With Boltzmann equation in r²SCAN, with Se's mass set to 195, we obtain for InPt2Se3 (P-3m1, No. 164) (temperature: 300, mass of: Se, mass: 195.0) a mean fractional linewidth ⟨Γ/ω⟩ at room temperature from the phonon BTE (r2SCAN, one element assigned a different mass) of 1.51 %, a relative coherence contribution to the lattice thermal conductivity at room temperature (BTE, r2SCAN, one element's mass changed) of 7.48 %, a Γ_4ph/Γ_total of heat-carrying phonons at room temperature (r2SCAN, BTE, mass of one element changed) of 7.3 % and a phonon MFP at 50% κL accumulation at room temperature from the r2SCAN BTE with the atomic mass of one element modified of 18.1 nm.